First-principles data

* orthorhombic VC [Cmcm, no. 63]: PBEsol+DMFT linear specific heat coefficient γ 2.848 mJ/(mol K²) [lab value: VC (Fm-3m): Sommerfeld coefficient 3.14 mJ/(mol K²) (nearly stoichiometric composition)]
* hexagonal Mg3Pd2PtIn3 [P-62m, no. 189]: r2SCAN meta-GGA energy above the convex hull 41 meV/atom, energy of cohesion 3.49 eV per atom, density of states at the Fermi level 0.31 per eV per atom, bare electronic specific heat coefficient γ 6.66 mJ/(mol K²), theoretical density 8.30 g/cm³, heat of formation with spin-orbit effects included -0.574 eV per atom